Formula & Symmetry & Method & Result \\
\hline
CdZn3SeS3 & Amm2 & r2SCAN+SOC & unit cell volume 347.6 Å³; number of formula units Z 2 \\
rutile GeO2 & P42/mnm & WC & cell volume (Z = 2) 58.17 Å³ \\
Pb2InGa3O8 & R-3m & PBEsol & unit cell volume (hexagonal axes) 553.7 Å³; number of formula units Z 3; volume per atom 13.18 Å³ \\
ThAsS & P4/nmm, no. 129 & rev-vdW-DF2 & cell volume (6 atoms) 133.6 Å³; volume per atom 22.27 Å³ \\
PdRbCs2O2 & Pnnm, no. 58 & r2SCAN+rVV10 & conventional cell volume 319.2 Å³; number of formula units Z 2 \\
ordered In0.6Ga0.4 & I4/mmm, no. 139 & PBE & unit cell volume (10 atoms) 241.3 Å³ \\
Nb2AsP & Pc & PET-OMAD-S (machine-learned potential) & unit-cell volume (8 atoms) 131.2 Å³ \\
AuC2N3 & Cmcm & PBEsol & unit-cell volume 342.3 Å³; number of atoms in the cell 24; volume per atom 14.26 Å³ \\
Ag3Pd & Pmmn, no. 59 & PET-OMat-S (machine-learned potential) & cell volume V 136.9 Å³; number of formula units Z 2; volume per atom 17.11 Å³ \\
Ga3Ti4 & P6/mmm, no. 191 & r2SCAN & volume of the conventional unit cell 109.0 Å³; number of formula units Z 1; volume per atom 15.57 Å³ \\
Al5As3S3 & I212121, no. 24 & r2SCAN+rVV10 & unit cell volume (Z = 4) 982.1 Å³ \\
TlGa4As2P3 & C2 & r2SCAN+rVV10 & volume of the conventional unit cell 444.4 Å³; number of formula units Z 2; volume per atom 22.22 Å³ \\
TiTa2VC4 & R3m & PET-OMAD-S (machine-learned potential) & unit cell volume (hexagonal axes, Z = 3) 243.3 Å³; volume per atom 10.14 Å³ \\
PbCdSn2Te4 & I4/mmm & AM05 & unit cell volume (16 atoms) 498.7 Å³; volume per atom 31.17 Å³ \\
MoSn2O7 & P-1, no. 2 & r2SCAN+rVV10 & unit cell volume 235.4 Å³; number of formula units Z 2; volume per atom 11.77 Å³ \\
ordered Al0.5Ga0.5 & P-6m2, no. 187 & r2SCAN & unit cell volume 33.29 Å³; number of atoms in the cell 2 \\
anatase-type stannic oxide & - & rigid-ion Morse (force field) & unit cell volume (12 atoms) 158.7 Å³ \\
WTaCN & Pm & PBEsol & volume of the conventional unit cell (Z = 4) 168.6 Å³ \\
PtPdIn & C2/m & r2SCAN & volume of the conventional unit cell 199.2 Å³; number of formula units Z 4 \\
NaCsSe & P63/mmc, no. 194 & r2SCAN+rVV10 & unit cell volume 208.6 Å³; number of atoms in the cell 6 \\
In4IrLa & Cmcm, no. 63 & r2SCAN+rVV10 & volume of the unit cell (Z = 4) 564.2 Å³ \\
eta-Ni3Ti & P63/mmc, no. 194 & PBEsol & cell volume V (Z = 4) 179.8 Å³; volume per atom 11.24 Å³ \\
BeNa2C4 & I-42d, no. 122 & PBEsol & unit cell volume (28 atoms) 470.7 Å³ \\
AuCa & Cmcm, no. 63 & PBE & unit cell volume 206.6 Å³; number of atoms in the cell 8; volume per atom 25.83 Å³ \\